First-principles data

With r2SCAN, we obtain for Ni$_{3}$Sr$_{2}$Ge$_{5}$ (Ibam, orthorhombic) an intraband plasma frequency of 3.51 eV, a √⟨v_F²⟩ of 4.72 ×10⁵ m/s, a λ × ρ$_{0}$ of 20.1 ×10⁻¹⁶ Ω m², a smallest principal plasma frequency of 3.24 eV, a maximum plasma energy ħω_p of 3.67 eV and a ρλ product along the best axis of 18.5 ×10⁻¹⁶ Ω m².

Calculations on GaMn$_{2}$Ti$_{5}$ (I4/mmm, tetragonal) with r2SCAN yield an intraband plasma frequency of 2.35 eV, a √⟨v_F²⟩ of 2.13 ×10⁵ m/s, a λ × ρ$_{0}$ of 22.1 ×10⁻¹⁶ Ω m², a smallest principal plasma frequency of 2.12 eV, a maximum plasma energy ħω_p of 2.46 eV and a ρλ product along the best axis of 20.0 ×10⁻¹⁶ Ω m².

With r2SCAN, we obtain for Ca2Au3Zn2 (C2/m) an intraband plasma frequency of 5.36 eV, a √⟨v_F²⟩ of 6.78 ×10⁵ m/s, a λ × ρ$_{0}$ of 12.9 ×10⁻¹⁶ Ω m², a smallest principal plasma frequency of 4.53 eV, a maximum plasma energy ħω_p of 5.75 eV and a ρλ product along the best axis of 11.4 ×10⁻¹⁶ Ω m².

With r2SCAN, we obtain for Sc$_{4}$GeTeSe$_{2}$ (P2/m, monoclinic) an intraband plasma frequency of 3.55 eV, a √⟨v_F²⟩ of 5.14 ×10⁵ m/s, a λ × ρ$_{0}$ of 20.9 ×10⁻¹⁶ Ω m², a smallest principal plasma frequency of 2.80 eV, a maximum plasma energy ħω_p of 4.05 eV and a ρλ product along the best axis of 16.8 ×10⁻¹⁶ Ω m².

With r2SCAN, we obtain for TiTa6Mo5 (Cmmm) an intraband plasma frequency of 5.54 eV, a √⟨v_F²⟩ of 4.66 ×10⁵ m/s, a λ × ρ$_{0}$ of 8.38 ×10⁻¹⁶ Ω m², a smallest principal plasma frequency of 4.79 eV, a maximum plasma energy ħω_p of 6.39 eV and a ρλ product along the best axis of 6.33 ×10⁻¹⁶ Ω m².

Calculations on NiLa$_{2}$ (C2/m, monoclinic) with r2SCAN yield an intraband plasma frequency of 2.77 eV, a √⟨v_F²⟩ of 3.02 ×10⁵ m/s, a λ × ρ$_{0}$ of 21.4 ×10⁻¹⁶ Ω m², a smallest principal plasma frequency of 2.19 eV, a maximum plasma energy ħω_p of 3.19 eV and a ρλ product along the best axis of 17.0 ×10⁻¹⁶ Ω m².

Calculations on Sn$_{4}$Au$_{4}$Ba$_{3}$ (Immm, orthorhombic) with r2SCAN yield an intraband plasma frequency of 3.28 eV, a √⟨v_F²⟩ of 4.52 ×10⁵ m/s, a λ × ρ$_{0}$ of 22.9 ×10⁻¹⁶ Ω m², a smallest principal plasma frequency of 1.97 eV, a maximum plasma energy ħω_p of 3.95 eV and a ρλ product along the best axis of 17.1 ×10⁻¹⁶ Ω m².

With r2SCAN, we obtain for Nb$_{10}$Si$_{6}$C (P$\bar{3}$1m, trigonal) an intraband plasma frequency of 3.35 eV, a √⟨v_F²⟩ of 3.65 ×10⁵ m/s, a λ × ρ$_{0}$ of 16.9 ×10⁻¹⁶ Ω m², a smallest principal plasma frequency of 3.34 eV, a maximum plasma energy ħω_p of 3.36 eV and a ρλ product along the best axis of 16.9 ×10⁻¹⁶ Ω m².

Calculations on V$_{2}$AlTe$_{4}$ (Fd$\bar{3}$m, cubic) with r²SCAN+rVV10 yield an intraband plasma frequency of 0.51 eV, a √⟨v_F²⟩ of 1.19 ×10⁵ m/s, a λ × ρ$_{0}$ of 277 ×10⁻¹⁶ Ω m² and a degree of transport spin polarisation of 100 %.

With r2SCAN, we obtain for Ni$_{3}$Ti$_{5}$ (I4/mcm, tetragonal) an intraband plasma frequency of 2.16 eV, a √⟨v_F²⟩ of 1.36 ×10⁵ m/s, a λ × ρ$_{0}$ of 16.6 ×10⁻¹⁶ Ω m², a smallest principal plasma frequency of 1.73 eV, a maximum plasma energy ħω_p of 2.83 eV and a ρλ product along the best axis of 10.9 ×10⁻¹⁶ Ω m².

Calculations on In$_{5}$Ag (P4/mmm, tetragonal) with r2SCAN yield an intraband plasma frequency of 9.31 eV, a √⟨v_F²⟩ of 13.6 ×10⁵ m/s, a λ × ρ$_{0}$ of 8.09 ×10⁻¹⁶ Ω m², a smallest principal plasma frequency of 8.93 eV, a maximum plasma energy ħω_p of 9.49 eV and a ρλ product along the best axis of 7.81 ×10⁻¹⁶ Ω m².

Calculations on AlCaSr$_{2}$ (P4/mmm, tetragonal) with r2SCAN yield an intraband plasma frequency of 3.34 eV, a √⟨v_F²⟩ of 4.57 ×10⁵ m/s, a λ × ρ$_{0}$ of 22.3 ×10⁻¹⁶ Ω m², a smallest principal plasma frequency of 3.23 eV, a maximum plasma energy ħω_p of 3.54 eV and a ρλ product along the best axis of 19.4 ×10⁻¹⁶ Ω m².

Calculations on SnAlPd$_{4}$Y$_{2}$ (P$\bar{3}$m1, trigonal) with r2SCAN yield an intraband plasma frequency of 5.09 eV, a √⟨v_F²⟩ of 5.77 ×10⁵ m/s, a λ × ρ$_{0}$ of 11.9 ×10⁻¹⁶ Ω m², a smallest principal plasma frequency of 3.51 eV, a maximum plasma energy ħω_p of 5.72 eV and a ρλ product along the best axis of 9.81 ×10⁻¹⁶ Ω m².

Calculations on W$_{3}$VTa (Cmcm, orthorhombic) with r2SCAN yield an intraband plasma frequency of 6.41 eV, a √⟨v_F²⟩ of 7.11 ×10⁵ m/s, a λ × ρ$_{0}$ of 9.44 ×10⁻¹⁶ Ω m², a smallest principal plasma frequency of 5.45 eV, a maximum plasma energy ħω_p of 7.14 eV and a ρλ product along the best axis of 7.75 ×10⁻¹⁶ Ω m².

With r2SCAN, we obtain for Sc4Ni2Rh (R-3m) an intraband plasma frequency of 3.57 eV, a √⟨v_F²⟩ of 4.20 ×10⁵ m/s, a λ × ρ$_{0}$ of 17.0 ×10⁻¹⁶ Ω m², a smallest principal plasma frequency of 3.38 eV, a maximum plasma energy ħω_p of 3.67 eV and a ρλ product along the best axis of 16.2 ×10⁻¹⁶ Ω m².

Calculations on Pd$_{2}$ScSi$_{2}$ (I4/mmm, tetragonal) with r2SCAN yield an intraband plasma frequency of 5.38 eV, a √⟨v_F²⟩ of 5.93 ×10⁵ m/s, a λ × ρ$_{0}$ of 10.6 ×10⁻¹⁶ Ω m², a smallest principal plasma frequency of 4.40 eV, a maximum plasma energy ħω_p of 6.93 eV and a ρλ product along the best axis of 7.03 ×10⁻¹⁶ Ω m².

Calculations on TiMg (Cmme, orthorhombic) with r2SCAN yield an intraband plasma frequency of 3.47 eV, a √⟨v_F²⟩ of 4.31 ×10⁵ m/s, a λ × ρ$_{0}$ of 20.9 ×10⁻¹⁶ Ω m², a smallest principal plasma frequency of 2.56 eV, a maximum plasma energy ħω_p of 3.94 eV and a ρλ product along the best axis of 15.4 ×10⁻¹⁶ Ω m².

Calculations on Zn$_{6}$Cu$_{5}$Pt (Immm, orthorhombic) with r2SCAN yield an intraband plasma frequency of 7.12 eV, a √⟨v_F²⟩ of 9.98 ×10⁵ m/s, a λ × ρ$_{0}$ of 10.1 ×10⁻¹⁶ Ω m², a smallest principal plasma frequency of 6.53 eV, a maximum plasma energy ħω_p of 7.67 eV and a ρλ product along the best axis of 8.98 ×10⁻¹⁶ Ω m².

With r2SCAN, we obtain for ZnCu$_{2}$Ni$_{5}$ (I4/mmm, tetragonal) an intraband plasma frequency of 4.78 eV, a √⟨v_F²⟩ of 3.68 ×10⁵ m/s, a λ × ρ$_{0}$ of 9.76 ×10⁻¹⁶ Ω m², a smallest principal plasma frequency of 4.55 eV, a maximum plasma energy ħω_p of 4.90 eV and a ρλ product along the best axis of 9.04 ×10⁻¹⁶ Ω m².

With r2SCAN, we obtain for Ir$_{3}$Sc$_{2}$Si$_{5}$ (Ibam, orthorhombic) an intraband plasma frequency of 2.47 eV, a √⟨v_F²⟩ of 3.31 ×10⁵ m/s, a λ × ρ$_{0}$ of 28.5 ×10⁻¹⁶ Ω m², a smallest principal plasma frequency of 2.27 eV, a maximum plasma energy ħω_p of 2.77 eV and a ρλ product along the best axis of 24.5 ×10⁻¹⁶ Ω m².

With r²SCAN+rVV10, we obtain for RhRb$_{2}$Br$_{2}$Cl$_{4}$ (I4/mmm, tetragonal) an intraband plasma frequency of 1.29 eV, a √⟨v_F²⟩ of 1.86 ×10⁵ m/s, a λ × ρ$_{0}$ of 56.9 ×10⁻¹⁶ Ω m², a smallest principal plasma frequency of 1.21 eV, a maximum plasma energy ħω_p of 1.45 eV and a ρλ product along the best axis of 45.0 ×10⁻¹⁶ Ω m².

Calculations on Pt$_{12}$MgY$_{3}$ (P4/mmm, tetragonal) with r2SCAN yield an intraband plasma frequency of 4.17 eV, a √⟨v_F²⟩ of 3.76 ×10⁵ m/s, a λ × ρ$_{0}$ of 11.9 ×10⁻¹⁶ Ω m², a smallest principal plasma frequency of 3.15 eV, a maximum plasma energy ħω_p of 4.59 eV and a ρλ product along the best axis of 10.1 ×10⁻¹⁶ Ω m².

Calculations on La8Sb3AsTe4 (R-3m) with r²SCAN+rVV10 yield an intraband plasma frequency of 3.36 eV, a √⟨v_F²⟩ of 5.74 ×10⁵ m/s, a λ × ρ$_{0}$ of 26.4 ×10⁻¹⁶ Ω m², a smallest principal plasma frequency of 3.24 eV, a maximum plasma energy ħω_p of 3.41 eV and a ρλ product along the best axis of 25.7 ×10⁻¹⁶ Ω m².

With r2SCAN, we obtain for Ni2Pt6Al (P42/mnm) an intraband plasma frequency of 4.34 eV, a √⟨v_F²⟩ of 3.98 ×10⁵ m/s, a λ × ρ$_{0}$ of 11.4 ×10⁻¹⁶ Ω m², a smallest principal plasma frequency of 4.27 eV, a maximum plasma energy ħω_p of 4.48 eV and a ρλ product along the best axis of 10.1 ×10⁻¹⁶ Ω m².

With r2SCAN, we obtain for Au$_{8}$Pd$_{4}$Y (I4/mmm, tetragonal) an intraband plasma frequency of 4.61 eV, a √⟨v_F²⟩ of 6.87 ×10⁵ m/s, a λ × ρ$_{0}$ of 16.8 ×10⁻¹⁶ Ω m², a smallest principal plasma frequency of 4.12 eV, a maximum plasma energy ħω_p of 4.83 eV and a ρλ product along the best axis of 15.5 ×10⁻¹⁶ Ω m².

Calculations on Ga$_{4}$Pd$_{8}$Ca (I4/mmm, tetragonal) with r2SCAN yield an intraband plasma frequency of 4.29 eV, a √⟨v_F²⟩ of 5.94 ×10⁵ m/s, a λ × ρ$_{0}$ of 16.6 ×10⁻¹⁶ Ω m², a smallest principal plasma frequency of 4.24 eV, a maximum plasma energy ħω_p of 4.32 eV and a ρλ product along the best axis of 16.0 ×10⁻¹⁶ Ω m².

With r2SCAN, we obtain for MgAg3Zn8 (P3m1) an intraband plasma frequency of 5.77 eV, a √⟨v_F²⟩ of 9.79 ×10⁵ m/s, a λ × ρ$_{0}$ of 15.6 ×10⁻¹⁶ Ω m², a smallest principal plasma frequency of 5.16 eV, a maximum plasma energy ħω_p of 6.82 eV and a ρλ product along the best axis of 11.2 ×10⁻¹⁶ Ω m².

Calculations on PdRh$_{2}$Y$_{2}$ (P4/mbm, tetragonal) with r2SCAN yield an intraband plasma frequency of 2.92 eV, a √⟨v_F²⟩ of 4.26 ×10⁵ m/s, a λ × ρ$_{0}$ of 28.4 ×10⁻¹⁶ Ω m², a smallest principal plasma frequency of 2.61 eV, a maximum plasma energy ħω_p of 3.46 eV and a ρλ product along the best axis of 24.1 ×10⁻¹⁶ Ω m².

Calculations on Ga$_{4}$Ir$_{3}$RhY$_{2}$ (P$\bar{4}$m2, tetragonal) with r2SCAN yield an intraband plasma frequency of 4.06 eV, a √⟨v_F²⟩ of 5.16 ×10⁵ m/s, a λ × ρ$_{0}$ of 16.1 ×10⁻¹⁶ Ω m², a smallest principal plasma frequency of 3.24 eV, a maximum plasma energy ħω_p of 4.42 eV and a ρλ product along the best axis of 13.4 ×10⁻¹⁶ Ω m².

With r2SCAN, we obtain for CuCoSc$_{2}$ (Fm$\bar{3}$m, cubic) an intraband plasma frequency of 3.33 eV, a √⟨v_F²⟩ of 3.65 ×10⁵ m/s and a λ × ρ$_{0}$ of 17.4 ×10⁻¹⁶ Ω m².

With r2SCAN, we obtain for MnZr$_{3}$ (Immm, orthorhombic) an intraband plasma frequency of 2.95 eV, a √⟨v_F²⟩ of 2.73 ×10⁵ m/s, a λ × ρ$_{0}$ of 16.9 ×10⁻¹⁶ Ω m², a smallest principal plasma frequency of 2.49 eV, a maximum plasma energy ħω_p of 3.22 eV and a ρλ product along the best axis of 13.8 ×10⁻¹⁶ Ω m².

Calculations on Ir$_{3}$Ca$_{3}$Si$_{8}$ (F$\bar{4}$3m, cubic) with r2SCAN yield an intraband plasma frequency of 1.45 eV, a √⟨v_F²⟩ of 2.22 ×10⁵ m/s, a λ × ρ$_{0}$ of 55.5 ×10⁻¹⁶ Ω m² and a degree of transport spin polarisation of 10 %.